chalcopyrite AgFeSe2 [I-42d] / DFT (PBE) (remark: in its own antiferromagnetic order) / magnetization M 0.0 μB per atom
RbEuZnS₃ [Cmcm, no. 63] / r2SCAN+rVV10 / magnetization M 1.0 μB per atom
Np(SeO₃)₂ [P2₁/c, no. 14] / r2SCAN+U / magnetization M 0.3 μB per atom
Nd₄B₄C₄TeSe₂ [Cmce, no. 64] / r2SCAN+rVV10 (remark: 4f moments left out) / magnetization M 0.0 μB per atom
LaZnSn [P63/mmc] / rev-vdW-DF2 / magnetization M 0.0 μB per atom
Cs2ScPu3O12 [C2/m] / r2SCAN+U / magnetization M 0.0 μB per atom
Ti₃Rh [Fm3̄m, no. 225] / vdW-DF-cx (remark: not the ground state) / magnetization M 0.1 μB per atom
ordered Sc₀.₂₅Al₀.₇₅N [Pmn2₁, no. 31] / HSE06 hybrid DFT / magnetization M 0.0 μB per atom
KMnPaO₅ [C2/c, no. 15] / r2SCAN+U / magnetization M 0.4 μB per atom
InGa₃Al₂ [P4/mmm, no. 123] / DFT (PBEsol) / magnetization M 0.0 μB per atom
VCrMn₂ [Fm3̄m, no. 225] / r2SCAN meta-GGA / magnetization M 0.2 μB per atom
Ga₄Ti₄Ta₃NbO₂₄ [Pm, no. 6] / r2SCAN+rVV10 / magnetization M 0.0 μB per atom